DFT results

At the r2SCAN+rVV10 level, PbAuInO5 (Pna21, no. 33) shows a magnetic moment per formula unit of 0.00 μB. According to PBE+U, Ba3CrMnO6 (R-3c, no. 167) (remark: another spin order may be lower) has a net moment of 7.00 μB/formula unit.